crystal, symmetry, theory, remark, total spin moment [μB per formula unit]
SrCoGaO6, #149, r2SCAN meta-GGA, doubtful: two programs disagree under PBEsol; another spin order may be lower, 4.00